Ruddlesden–Popper Sr4Ti3O10 by Meep, on r2SCAN with the gap of HSE06 → efficiency of a flat lens's zone at 532 nm 40.2 %